First-principles data

At the DFT-r2SCAN level, LiPt$_3$AlSi$_5$ in Imm2, no. 44 shows a volume of the unit cell (Z = 2) of 300.0 Å³ and a volume per atom of 15.00 Å³.
At the DFT-r2SCAN level, LaCoAl$_5$ in P4/mmm, no. 123 shows a unit-cell volume of 129.2 Å³ and a number of formula units Z of 1.
According to DFT-PBEsol, NaCu3O2 in R-3m (remark: doubtful) has a volume of the unit cell (hexagonal axes) of 259.3 Å³, a number of atoms in the cell of 18 and a volume per atom of 14.41 Å³.
At the CHGNet 0.3.0 (machine-learned potential) level, L12 ScAl$_3$ shows a volume of the conventional unit cell of 69.49 Å³ and a number of atoms in the cell of 4.
According to DFT-r2SCAN, Ti$_6$PdAl in C2/m, no. 12 has a volume of the conventional unit cell (16 atoms) of 263.8 Å³.
At the r²SCAN+rVV10 level, ThOF2 in P-3c1 shows a unit cell volume of 308.9 Å³, a number of atoms in the cell of 24 and a volume per atom of 12.87 Å³.
According to EAM (force field), Ni$_2$Cu$_7$ in Immm, no. 71 has a cell volume (18 atoms) of 209.1 Å³.
According to rev-vdW-DF2, triclinic Mo4W4SeSTe14 in P1, #1 has a cell volume V of 598.4 Å³ and a number of atoms in the cell of 24.
According to DFT-r2SCAN, Au$_2$In$_2$Sb in P$\bar{3}$m1, no. 164 has a cell volume V (5 atoms) of 120.6 Å³.
At the r²SCAN+rVV10 level, TaFeIrZn in F$\bar{4}$3m, no. 216 shows a unit cell volume (16 atoms) of 219.2 Å³.
At the DFT-PBE level, rutile HfO$_2$ shows a cell volume V of 77.32 Å³ and a number of formula units Z of 2.
At the DFT-r2SCAN level, anti-CdI2-type Ti2O in P-3m1 shows a cell volume (3 atoms) of 36.32 Å³.
According to DFT-r2SCAN, YWN$_3$ in Ama2, no. 40 has a unit cell volume (Z = 4) of 295.8 Å³.
At the DFT-r2SCAN level, NbPtGe in Pnma shows a volume of the unit cell of 192.4 Å³ and a number of formula units Z of 4.
According to DFT-PBEsol, BeNa$_2$SnS$_4$ in I$\bar{4}$, no. 82 has a unit-cell volume of 353.4 Å³ and a number of atoms in the cell of 16.
According to SevenNet-l3i5 (machine-learned potential), NiMn$_2$Te$_4$ in Fd$\bar{3}$m, no. 227 has a conventional cell volume of 1335 Å³ and a number of formula units Z of 8.
According to DFT-PBE, In$_3$AuSn in Cm, no. 8 has a cell volume (10 atoms) of 263.9 Å³.
At the SevenNet-0 (machine-learned potential) level, BaAl$_2$TiO$_6$ in Imm2, no. 44 shows a volume of the unit cell of 219.8 Å³, a number of atoms in the cell of 20 and a volume per atom of 10.99 Å³.
According to DFT-r2SCAN, Sc$_2$Ru$_4$ZnGa in P4/mmm, no. 123 has a volume of the conventional unit cell (8 atoms) of 118.1 Å³.
At the revPBE+D3 level, Co2FeGa in Fm-3m shows a unit cell volume (16 atoms) of 180.2 Å³.
According to PET-OMat-S (machine-learned potential), orthorhombic Hg8 S1 Se1 Te6 in Amm2, orthorhombic has a volume of the unit cell of 1114 Å³ and a number of atoms in the cell of 32.
According to DFT-PBEsol, Ge$_2$N$_2$O in Cmc2$_1$, no. 36 has a volume of the conventional unit cell (20 atoms) of 277.2 Å³.
At the DFT-r2SCAN level, Ho$_2$AlGe$_2$ in P4/mbm, no. 127 shows a unit-cell volume (Z = 2) of 205.6 Å³.
At the DFT-r2SCAN level, Hf$_4$Co$_2$NiPt in Pmm2, no. 25 shows a unit cell volume of 262.5 Å³ and a number of formula units Z of 2.
At the DFT-PBEsol level, MgCdIn$_4$O$_8$ in F$\bar{4}$3m, no. 216 shows a unit cell volume of 748.3 Å³ and a number of formula units Z of 4.
According to DFT-r2SCAN, KNaNb$_2$O$_6$ in Amm2, no. 38 has a unit-cell volume of 254.6 Å³ and a number of atoms in the cell of 20.
At the DFT-r2SCAN level, ordered SnS$_{0.6}$Te$_{0.4}$ in I4/mmm, no. 139 shows a unit cell volume of 553.4 Å³ and a number of atoms in the cell of 20.
According to DFT-r2SCAN, BaPt3Ga4 in P4/mmm has a conventional cell volume of 159.4 Å³ and a number of atoms in the cell of 8.
According to PET-OMat-S (machine-learned potential), HfW$_2$VSi$_4$ in Pm, no. 6 has a unit cell volume (Z = 2) of 236.4 Å³.
At the DFT-r2SCAN level, ThN in P6$_3$/mmc, no. 194 shows a unit cell volume (Z = 2) of 69.80 Å³.
At the DFT-PBE level, Li$_6$BaSnO$_6$ in R$\bar{3}$m, no. 166 shows a unit cell volume (hexagonal axes) of 446.5 Å³, a number of atoms in the cell of 42 and a volume per atom of 10.63 Å³.
At the DFT-PBEsol level, MnSnSb2O8 in Cmmm (remark: not the ground state) shows a volume of the unit cell (Z = 2) of 286.0 Å³ and a volume per atom of 11.91 Å³.